Calculated properties

Q: What does r2SCAN give for Li4RhH4 [I4/m, tetragonal]?
A: The reflectance (450 nm) is 19 %, the reflectance (550 nm) is 26 %, the reflectance (633 nm) is 28 % and the reflectance (650 nm) is 28 %.

Task: estimate the r2SCAN result for Ti4Ir5Zn [P4/mmm].
Answer: resistivity times mean free path along worst axis 41.2 ×10⁻¹⁶ Ω m²